monoclinic PbTe [Cm] was studied in r²SCAN+rVV10, where its electron band mass equals 0.29 m_e. In the lab, PbTe (halite, Fm-3m) shows an electron mass of 0.21 m_e (density-of-states).

tetragonal Ga3MgPd4Y2 [P-4m2] was studied in DFT (r2SCAN), where its energy width ΔE of the hyperbolic window equals 0.00 eV and its avg. Im ε_inter for λ from 800 to 2500 nm equals 37.

Within r²SCAN+rVV10, rhombohedral BaBrNSr [R3m] is found to have a m* of holes parallel to the (001) plane of 7.5 m_e and a hole effective mass along [001] of 47 m_e.

Within PBEsol+DMFT at 600 K, post-spinel Mn3O4 is found to have a share of the density of states projected onto magnetic ions at the poorer gap edge in dynamical mean-field theory (0 if there is no gap or a wide band sets it) of 60 % and a mean long-time local moment on manganese in dynamical mean-field theory of 4.21 μB.